Al5Ga (No. 65) was studied in r²SCAN, where its unit cell volume (Z = 2) equals 192.8 Å³.
AsNb3P2 (No. 43) was studied in LDA, where its volume of the unit cell (Z = 8) equals 756.9 Å³.
PbLu15W7TcO48 (P1) was studied in r²SCANh, where its unit cell volume (Z = 1) equals 859.7 Å³.
Within CHGNet 0.3.0+D3(BJ) (machine-learned potential), F8TlV (No. 38) is found to have a volume of the conventional unit cell (Z = 2) of 277.2 Å³ and a volume per atom of 13.86 Å³.
Sr3O2(SO4) (P-1) was studied in r²SCAN, where its cell volume equals 1220 Å³ and its number of atoms in the cell equals 80.
Within PBEsol, Fe3RuZn4 (No. 123) is found to have a unit cell volume of 99.09 Å³ and a number of formula units Z of 1.
ordered In0.25Al0.75N (No. 156) was studied in PET-OMat-S+D3(BJ) (machine-learned potential), where its cell volume (8 atoms) equals 93.12 Å³.
Within MACE-MPA-0 (machine-learned potential), rock-salt ClLi (No. 225) is found to have a unit cell volume of 139.3 Å³ and a number of formula units Z of 4.
Within MACE-MPA-0 (machine-learned potential), AlGaO3 (No. 221) is found to have a volume of the conventional unit cell of 51.13 Å³ and a number of formula units Z of 1.
Ir2Ni2ReW (No. 11) was studied in r²SCAN, where its conventional cell volume (12 atoms) equals 159.5 Å³.
F6FeLiNa2 (No. 14) was studied in r²SCAN+U, where its unit cell volume equals 222.0 Å³, its number of atoms in the cell equals 20 and its volume per atom equals 11.10 Å³.
Al3Ru2 (P-3m1) was studied in TM, where its unit-cell volume equals 76.25 Å³ and its number of formula units Z equals 1.